With r²SCAN+DMFT at 600 K with a fixed double counting, we obtain for orthorhombic NiMoN2 (nickel molybdenum nitride) (Amm2, #38) a magnetic ions' share of the states at the poorer edge of the gap by DMFT, taken as 0 if there is no gap or a wide band sets it of 0.00 %.

Calculations on Nb on In's site in amorphous InGaZnO4 (mean over sites) with hybrid DFT (HSE06) (remark: this method missed its lab check; a learned potential made the glass; only 1 of 6 sites gave a value) yield a vertical level above valence band (charge +1 to +2) of 1.87 eV and a vertical level below conduction band (charge +1 to +2) of 0.90 eV.

With r²SCAN+rVV10, we obtain for rhombohedral Ta2CSb2 (R-3m, #166) a field gradient's asymmetry (Sb) of 0.00, a quadrupole coupling size (Sb) of 434 MHz and a highest NQR line (Sb) of 130 MHz.

Calculations on cubic HfCo3B (hafnium cobalt boride) (Pm-3m, #221) with DFT (r2SCAN) yield a sizes of spin moments (with spin-orbit coupling, Co) of 0.69 μB.